At the r2SCAN level, cesium dinitramide [Pca21, no. 29] shows a conduction-band effective mass of 34.00 m_e.
At the r2SCAN level, CaNb(BO3)2 [R-3, no. 148] shows a conduction-band effective mass of 11.00 m_e.
According to HSE06, wurtzite magnesium sulphide has a conduction-band effective mass of 0.27 m_e.
At the r2SCAN level, MgBeSe2 [I-42d, no. 122] shows a conduction-band effective mass of 0.38 m_e.
At the HISS level, Fr2TlAlF6 [Fm-3m, no. 225] shows a conduction-band effective mass of 1.05 m_e.
At the r²SCAN+U+rVV10 level, TlCaMoCl6 [P-31c, no. 163] shows a conduction-band effective mass of 4.50 m_e.
According to WC, Rb4BeAsP [R3m, no. 160] has a conduction-band effective mass of 0.27 m_e.
At the r2SCAN level, CuScSeS [C2/m] shows a conduction-band effective mass of 1.10 m_e.
At the r²SCAN+U level, MnO(SO4) [Pnma, no. 62] shows a conduction-band effective mass of 1.40 m_e.
At the r²SCAN+U level, RbTl2UI6 [R3, no. 146] shows a conduction-band effective mass of 3.30 m_e.
According to r²SCAN+rVV10, Tl2ReCl2F4 [C2/m, no. 12] has a conduction-band effective mass of 8.30 m_e.
According to HSE03, CuFeBr2I2 [P1, no. 1] (biaxial ε_∥ = +1%, (001) plane) (remark: doubtful) has a conduction-band effective mass of 7.27 m_e.
According to LDA, NaHCl2 [Pnnm, no. 58] (ε_[010] = +4.5%, uniaxial) has a conduction-band effective mass of 0.42 m_e.
According to r2SCAN, Ta2Pd3Se8 [Pbam, no. 55] has a conduction-band effective mass of 0.56 m_e.
At the HSE06 level, Sn3Ge2Si [I-4m2, no. 119] shows a conduction-band effective mass of 0.02 m_e.
At the LDA level, C32H30O8S2 [P-1, no. 2] (at 1 GPa) (remark: doubtful: the k-points may have missed a band edge, or a crossing of bands) shows a conduction-band effective mass of 3.99 m_e.